Calculated properties

formula & symmetry & theory & remark & result \\
\hline
monoclinic CsBeBr$_3$ & C2/m & r2SCAN meta-GGA & - & volume of the conventional unit cell 673.6 Å³; number of formula units Z 4 \\
Hf2LiIn & P4/mmm & r2SCAN-L & - & cell volume (4 atoms) 78.62 Å³ \\
C15 CaAl2 & Fd-3m & r2SCAN meta-GGA & - & cell volume V (Z = 8) 508.6 Å³ \\
tetragonal lithium sulfide (Li$_2$S) & P4/nmm & r2SCAN meta-GGA & - & cell volume V (6 atoms) 87.90 Å³ \\
tetragonal Mn$_2$FePtPd$_2$ & P4mm & r2SCAN+rVV10 & not the ground state & volume of the conventional unit cell (Z = 1) 86.72 Å³ \\
Ge2SSe & C2/m & GGA-PBEsol & - & conventional cell volume 323.1 Å³; number of atoms in the cell 16 \\
tetragonal Nb$_3$In & P4/mmm & r2SCAN meta-GGA & - & volume of the conventional unit cell 75.40 Å³; number of formula units Z 1; volume per atom 18.85 Å³ \\
hexagonal Pb$_6$Se$_5$S & P$\bar{6}$2m & GGA-PBEsol & - & conventional cell volume 339.6 Å³; number of formula units Z 1 \\
orthorhombic ordered Zn$_{0.2}$Hg$_{0.8}$Se$_{0.2}$Te$_{0.8}$ & Imm2 & PET-OMat-S (machine-learned potential) & - & unit-cell volume 682.8 Å³; number of atoms in the cell 20; volume per atom 34.14 Å³ \\
monoclinic K$_2$AlGaS$_4$ & C2 & PET-OMAD-S (machine-learned potential) & - & unit cell volume 418.3 Å³; number of formula units Z 2 \\
cubic MgWOs$_2$ & Fm$\bar{3}$m & r2SCAN meta-GGA & - & unit cell volume (Z = 4) 236.0 Å³ \\
orthorhombic Zr$_4$NbC$_3$N$_2$ & Imm2 & GGA-PBEsol & - & volume of the conventional unit cell 240.5 Å³; number of atoms in the cell 20; volume per atom 12.03 Å³ \\
Nb3Cu2 & I4/mmm & PET-OMat-S (machine-learned potential) & - & volume of the conventional unit cell (Z = 2) 160.3 Å³ \\
titanite-type CaAlSiO$_4$F & - & SevenNet-l3i5 (machine-learned potential) & - & unit-cell volume 356.3 Å³; number of atoms in the cell 32; volume per atom 11.13 Å³ \\
rhombohedral Li$_2$ZrMoO$_6$ & R3 & GGA-PBEsol & - & cell volume (hexagonal axes) 318.6 Å³; number of atoms in the cell 30; volume per atom 10.62 Å³ \\
GaAlN2 & P3m1 & RPBE & - & unit cell volume 46.64 Å³; number of formula units Z 1 \\